DFT results

rev-vdW-DF2 gives monoclinic KAsS₂ [C2/c, #15] a unit cell volume of 443.4 Å³ and a number of formula units Z of 4.